| formula | symmetry | functional | result |
|---|---|---|---|
| intermetallic Zr3Al2 | #136 | r2SCAN meta-GGA | Zr phonon band center 138 cm^-1; Al phonon band center 276 cm^-1 |
| CuCrF6 | R-3 | r2SCAN+U | Cu phonon band center 263 cm^-1; Cr phonon band center 339 cm^-1; F phonon band center 321 cm^-1 |
| Sr2CeIrO6 | P21/c | r2SCAN meta-GGA | average phonon wavenumber 282 cm^-1; Debye temperature from the first moment of the phonon density of states 541 K; maximum phonon gap 93 cm^-1; vibrational zero-point energy 52.4 meV/atom; mass-specific isochoric heat capacity at 298 K 0.345 J g⁻¹ K⁻¹ |
| NbP2 | C2/m | r2SCAN meta-GGA | Nb phonon band center 232 cm^-1; P phonon band center 301 cm^-1 |
| H2SeO4 | #19 | r2SCAN+rVV10 | H phonon band center 1561 cm^-1; Se phonon band center 316 cm^-1; O phonon band center 449 cm^-1 |
| AsF5 | #194 | r2SCAN+rVV10 | As phonon band center 336 cm^-1; F phonon band center 343 cm^-1 |
| AgCuMgF6 | P-31c | r2SCAN meta-GGA | Ag phonon band center 104 cm^-1; Cu phonon band center 263 cm^-1; Mg phonon band center 334 cm^-1; F phonon band center 282 cm^-1 |
| C6H8CdCl2N2 | #11 | r2SCAN+rVV10 | N phonon band center 657 cm^-1; H phonon band center 1705 cm^-1; Cd phonon band center 101 cm^-1; C phonon band center 863 cm^-1; Cl phonon band center 146 cm^-1 |
| palladium arsenide PdAs2 | #205 | r2SCAN meta-GGA | average phonon wavenumber 184 cm^-1; Debye temperature from the first moment of the phonon density of states 353 K; maximum phonon gap 9 cm^-1; vibrational zero-point energy 34.2 meV/atom; mass-specific isochoric heat capacity at 298 K 0.272 J g⁻¹ K⁻¹ |
| Cs2CrF6 | Fm-3m | r2SCAN+U | Cs phonon band center 59 cm^-1; Cr phonon band center 374 cm^-1; F phonon band center 276 cm^-1 |
| SrGaPO | #186 | r2SCAN meta-GGA | Sr phonon band center 134 cm^-1; Ga phonon band center 187 cm^-1; P phonon band center 273 cm^-1; O phonon band center 400 cm^-1 |
| ordered Cd0.25Zn0.75Te | #215 | r2SCAN+rVV10 | Cd phonon band center 103 cm^-1; Zn phonon band center 135 cm^-1; Te phonon band center 114 cm^-1 |
| LaMo6S8 | R-3 | r2SCAN meta-GGA | La phonon band center 81 cm^-1; Mo phonon band center 224 cm^-1; S phonon band center 273 cm^-1 |
| vanadium selenide VSe5 | #63 | r2SCAN+rVV10 | V phonon band center 259 cm^-1; Se phonon band center 142 cm^-1 |
| BaInP | Pnma | r2SCAN+rVV10 | average phonon wavenumber 134 cm^-1; Debye temperature from the first moment of the phonon density of states 257 K; maximum phonon gap 41 cm^-1; vibrational zero-point energy 24.9 meV/atom; mass-specific isochoric heat capacity at 298 K 0.253 J g⁻¹ K⁻¹ |
| thallium tantalum selenide Tl3TaSe4 | #217 | r2SCAN+rVV10 | Tl phonon band center 39 cm^-1; Ta phonon band center 153 cm^-1; Se phonon band center 127 cm^-1 |
| Ag2BeSiTe4 | #82 | r2SCAN+rVV10 | Ag phonon band center 81 cm^-1; Be phonon band center 417 cm^-1; Si phonon band center 315 cm^-1; Te phonon band center 112 cm^-1 |
| Cu2CdSnTe3Se | #8 | r2SCAN+rVV10 | average phonon wavenumber 120 cm^-1; Debye temperature from the first moment of the phonon density of states 230 K; maximum phonon gap 14 cm^-1; vibrational zero-point energy 22.3 meV/atom; mass-specific isochoric heat capacity at 298 K 0.235 J g⁻¹ K⁻¹ |
| L21 Ni2HfGa | - | r2SCAN meta-GGA | Ni phonon band center 143 cm^-1; Hf phonon band center 127 cm^-1; Ga phonon band center 165 cm^-1 |
| calcium zirconium molybdenum oxide Ca2ZrMoO6 | #14 | r2SCAN+U | Ca phonon band center 205 cm^-1; Zr phonon band center 232 cm^-1; Mo phonon band center 247 cm^-1; O phonon band center 405 cm^-1 |
| EuCO3 | Pnma | r2SCAN meta-GGA | Eu phonon band center 98 cm^-1; C phonon band center 997 cm^-1; O phonon band center 484 cm^-1 |
| double perovskite Sr2LuIrO6 | - | r2SCAN meta-GGA | Sr phonon band center 120 cm^-1; Lu phonon band center 145 cm^-1; Ir phonon band center 206 cm^-1; O phonon band center 389 cm^-1 |